Formula	Symmetry	measured	Theory	Remark	Result
CaSn2Te3	Immm	-	r2SCAN+rVV10	-	energy above the hull (EAH) 28 meV/atom; cohesive energy (E_coh) 3.58 eV/atom; mass per unit volume 5.69 g/cm³; formation enthalpy with spin-orbit coupling -0.790 eV/atom
cubic Nb3CuBa4O12	Im-3m	-	r2SCAN	-	energy above the hull (EAH) 67 meV/atom; cohesive energy (E_coh) 6.21 eV/atom; mass per unit volume 6.43 g/cm³
CaAl2Se2S2	Cccm	-	r2SCAN	-	energy above the hull (EAH) 15 meV/atom; cohesive energy (E_coh) 4.40 eV/atom; mass per unit volume 3.16 g/cm³
monoclinic Sn2MnF6	C2/c	-	r2SCAN+U	-	energy above the hull (EAH) 47 meV/atom; mass per unit volume 4.15 g/cm³; formation enthalpy with spin-orbit coupling -2.544 eV/atom
orthorhombic ZnN6O14	Fdd2	-	r2SCAN+rVV10	-	energy above the hull (EAH) 50 meV/atom; cohesive energy (E_coh) 3.71 eV/atom; mass per unit volume 2.44 g/cm³
K2CaCu2Cl6	C2/m	-	r2SCAN+rVV10	-	energy above the hull (EAH) 54 meV/atom; cohesive energy (E_coh) 3.63 eV/atom; mass per unit volume 2.66 g/cm³
monoclinic NbPrBa2O6	P2_1/c	NbPrBa2O6 (Fm-3m): density 6.462 g/cm³	r2SCAN	4f levels left out	energy above the hull (EAH) 0.0 meV/atom; mass per unit volume 6.25 g/cm³
InAsSe3	Cmc21	-	r2SCAN+rVV10	-	energy above the hull (EAH) 4 meV/atom; cohesive energy (E_coh) 3.16 eV/atom; mass per unit volume 5.74 g/cm³
orthorhombic PtRb2ClF3	Amm2	-	r2SCAN	-	energy above the hull (EAH) 37 meV/atom; cohesive energy (E_coh) 3.72 eV/atom; mass per unit volume 4.84 g/cm³; formation enthalpy with spin-orbit coupling -2.134 eV/atom
orthorhombic CrCaH5	Pnma	-	r2SCAN	-	energy above the hull (EAH) 0.0 meV/atom; cohesive energy (E_coh) 2.82 eV/atom; mass per unit volume 2.60 g/cm³
Ca2Co3O8	P63mc	-	r2SCAN+U	-	energy above the hull (EAH) 134 meV/atom; mass per unit volume 4.25 g/cm³
triclinic TiTlNa2Cl6	P1	-	r2SCAN+U+rVV10	-	energy above the hull (EAH) 40 meV/atom; mass per unit volume 3.28 g/cm³; formation enthalpy with spin-orbit coupling -1.785 eV/atom
monoclinic Nb4FeMnO12	P2_1	-	r2SCAN+U	-	energy above the hull (EAH) 1 meV/atom; mass per unit volume 5.32 g/cm³
Ca2PBr	R-3m	-	r2SCAN+rVV10	-	energy above the hull (EAH) 0.0 meV/atom; cohesive energy (E_coh) 4.17 eV/atom; mass per unit volume 2.98 g/cm³
BiOF	Pnma	BiOF (E0_1 type, P4/nmm): density 9.1 g/cm³	r2SCAN+rVV10	-	energy above the hull (EAH) 14 meV/atom; cohesive energy (E_coh) 4.09 eV/atom; mass per unit volume 9.49 g/cm³; formation enthalpy with spin-orbit coupling -1.838 eV/atom
monoclinic HfAgNaTe3	P2_1/m	-	r2SCAN+rVV10	-	energy above the hull (EAH) 0.0 meV/atom; cohesive energy (E_coh) 3.90 eV/atom; mass per unit volume 6.90 g/cm³; formation enthalpy with spin-orbit coupling -0.810 eV/atom
triclinic Fe3MnBi4O12	P1	-	r2SCAN+U	-	energy above the hull (EAH) 17 meV/atom; mass per unit volume 8.27 g/cm³; formation enthalpy with spin-orbit coupling -1.469 eV/atom
monoclinic SnTl2Cs2Br6	C2/m	-	r2SCAN+rVV10	-	energy above the hull (EAH) 65 meV/atom; cohesive energy (E_coh) 2.97 eV/atom; mass per unit volume 4.83 g/cm³; formation enthalpy with spin-orbit coupling -1.239 eV/atom
trigonal PtAgCsBr6	P312	-	r2SCAN+rVV10	-	energy above the hull (EAH) 106 meV/atom; cohesive energy (E_coh) 2.82 eV/atom; mass per unit volume 4.60 g/cm³; formation enthalpy with spin-orbit coupling -0.714 eV/atom
orthorhombic TaBa5N5	Pbcm	-	r2SCAN	-	energy above the hull (EAH) 0.0 meV/atom; cohesive energy (E_coh) 4.85 eV/atom; mass per unit volume 6.37 g/cm³; formation enthalpy with spin-orbit coupling -1.023 eV/atom
orthorhombic TiLiK2As2	Ibam	-	r2SCAN+rVV10	-	energy above the hull (EAH) 0.0 meV/atom; cohesive energy (E_coh) 3.26 eV/atom; mass per unit volume 3.11 g/cm³
tetragonal BeNa2SiSe4	I-4	-	r2SCAN	-	energy above the hull (EAH) 26 meV/atom; cohesive energy (E_coh) 3.56 eV/atom; mass per unit volume 3.53 g/cm³
monoclinic Mo2ZnO7	P2_1	-	r2SCAN	-	energy above the hull (EAH) 70 meV/atom; cohesive energy (E_coh) 5.21 eV/atom; mass per unit volume 4.09 g/cm³
monoclinic PuLiBr5	C2/c	-	r2SCAN+U	-	energy above the hull (EAH) 55 meV/atom; mass per unit volume 4.27 g/cm³
triclinic Sn2CaF6	P-1	-	r2SCAN+rVV10	-	energy above the hull (EAH) 0.0 meV/atom; cohesive energy (E_coh) 4.67 eV/atom; mass per unit volume 4.52 g/cm³; formation enthalpy with spin-orbit coupling -3.058 eV/atom
Na2TlLaBr6	R3	-	r2SCAN+rVV10	-	energy above the hull (EAH) 65 meV/atom; cohesive energy (E_coh) 3.55 eV/atom; mass per unit volume 4.30 g/cm³; formation enthalpy with spin-orbit coupling -1.757 eV/atom
Cs5Au4I	P4/mmm	-	r2SCAN	-	energy above the hull (EAH) 13 meV/atom; cohesive energy (E_coh) 2.47 eV/atom; mass per unit volume 6.38 g/cm³; formation enthalpy with spin-orbit coupling -0.584 eV/atom
trigonal ScMnAgCl6	P-31c	-	r2SCAN+U	-	energy above the hull (EAH) 3 meV/atom; mass per unit volume 3.25 g/cm³
trigonal ScMgTlCl6	P-31c	-	r2SCAN+rVV10	-	energy above the hull (EAH) 16 meV/atom; cohesive energy (E_coh) 3.94 eV/atom; mass per unit volume 3.22 g/cm³; formation enthalpy with spin-orbit coupling -2.108 eV/atom
trigonal PaLiRbBr6	P-31c	-	r2SCAN+rVV10	-	energy above the hull (EAH) 28 meV/atom; cohesive energy (E_coh) 3.80 eV/atom; mass per unit volume 4.08 g/cm³; formation enthalpy with spin-orbit coupling -1.776 eV/atom
rhombohedral ErTb3K4Se8	R-3m	-	r2SCAN+rVV10	-	energy above the hull (EAH) 0.0 meV/atom; mass per unit volume 5.22 g/cm³
trigonal SnAcSbO6	P-31c	-	r2SCAN	-	energy above the hull (EAH) 0.0 meV/atom; cohesive energy (E_coh) 5.30 eV/atom; mass per unit volume 6.95 g/cm³; formation enthalpy with spin-orbit coupling -2.365 eV/atom